Task: estimate the LDA+SOC result for Ba3Mg2Cu2As4 [P-3m1].
Answer: unit-cell volume (Z = 1) 266.9 Å³

Task: estimate the PBEsol result for RuNbO4 [I4_1md].
Answer: unit-cell volume 263.5 Å³ and number of atoms in the cell 24